First-principles data

Crystal  Symmetry  Functional  Remark  Structural energy difference relative to the Pmma form [meV atom⁻¹]
FeMn  Pm3̄m  RPA@PBEsol  doubtful: it includes the strain energy of another functional's geometry  24.61